formula, space group, theory, principal component of the electric field gradient at the copper site [×10²¹ V/m²], EFG asymmetry parameter η at the Cu site, modulus of the copper nuclear quadrupole coupling e²Qq/h [MHz], highest Cu NQR frequency [MHz], principal component of the electric field gradient at the indium site [×10²¹ V/m²], EFG asymmetry parameter η at the In site
Cu2IrIn, P4/mmm, DFT-r2SCAN, 5.22, 0.59, 27.8, 14.7, 12.6, 0.00